First-principles data

formula  space group  functional  heat of formation [eV/atom]
CuFeOF₃  C2  r2SCAN+U  -1.98